When CaAg2(O2)Br2 (C2/m) is calculated with r²SCAN+rVV10, the cell volume V is 268.7 Å³, the number of atoms in the cell is 14 and the volume per atom is 19.19 Å³.
When AgAlSe2 (P-4m2) is calculated with PET-MAD-S 1.6 (machine-learned potential), the unit cell volume is 98.09 Å³, the number of atoms in the cell is 4 and the volume per atom is 24.52 Å³.
When Nd2Pd3Sb4 (Cmce) is calculated with r²SCAN+rVV10, the unit-cell volume is 805.0 Å³ and the number of atoms in the cell is 36.
We ran r²SCAN+rVV10 on Ba8Rh3S (R-3m) and found that its unit-cell volume (hexagonal axes, 36 atoms) is 1544 Å³.
We ran r²SCAN+D3(BJ) on BeS (P-3m1) and found that its cell volume V (Z = 2) is 62.34 Å³.
We ran r²SCAN+D3(BJ) on InGaGe (P63/mmc) (remark: doubtful: it relaxed to a cell whose proportions differ from the given one's by over 8%) and found that its unit cell volume (6 atoms) is 138.8 Å³.
When Gd2O3 (P-4m2) is calculated with SevenNet-l3i5 (machine-learned potential), the unit cell volume (Z = 1) is 83.19 Å³.
When CsAgS (Cmcm) is calculated with PBE, the unit cell volume is 521.0 Å³ and the number of atoms in the cell is 12.
When HfPtSi2 (Pmn21) is calculated with PET-OMAD-S (machine-learned potential), the unit cell volume (8 atoms) is 121.7 Å³ and the volume per atom is 15.21 Å³.
We ran LDA on Al3As2Sb (I-4m2) and found that its cell volume V is 290.9 Å³, its number of formula units Z is 2 and its volume per atom is 24.25 Å³.
When InRhTiO5 (P21/c) is calculated with r2SCAN, the volume of the conventional unit cell is 713.6 Å³ and the number of atoms in the cell is 64.
When MgZnCdHgSe4 (I-4) is calculated with MS-PBEl, the volume of the conventional unit cell (16 atoms) is 435.5 Å³.
When TaS2 (R-3m) is calculated with r²SCAN+rVV10, the unit cell volume (hexagonal axes, Z = 3) is 178.6 Å³.
We ran r2SCAN on La2Rh (Pnnm) and found that its conventional cell volume is 197.6 Å³ and its number of formula units Z is 2.
When Co3Fe (Pm-3m) is calculated with PET-OMat-S (machine-learned potential), the unit cell volume (Z = 1) is 44.25 Å³.
When Mg3CdCu6Si2 (P3m1) is calculated with MACE-MPA-0 (machine-learned potential), the unit cell volume (12 atoms) is 175.2 Å³.
When Sr3NbSb3O (Pnma) is calculated with r2SCAN, the volume of the unit cell (Z = 4) is 1050 Å³.
We ran r2SCAN on Th3N4 (R-3m) and found that its unit-cell volume (hexagonal axes) is 357.0 Å³ and its number of atoms in the cell is 21.
We ran vdW-DF-C09 on IrSn2 (Fm-3m) and found that its unit cell volume is 261.3 Å³ and its number of atoms in the cell is 12.
When Ni is calculated with revPBE, the cell volume is 44.43 Å³ and the number of atoms in the cell is 4.
We ran r2SCAN on SrTi2Sb2O (P4/mmm) and found that its volume of the conventional unit cell is 133.0 Å³ and its number of atoms in the cell is 6.
When MgMnF6 (R-3) is calculated with r²SCAN+U, the volume of the conventional unit cell (hexagonal axes) is 281.0 Å³ and the number of atoms in the cell is 24.
We ran r2SCAN on AgNi4O5 (R-3m) and found that its unit cell volume (hexagonal axes, Z = 3) is 300.0 Å³.
When rocksalt HfB (Fm-3m) is calculated with PBEsol, the cell volume (8 atoms) is 110.0 Å³.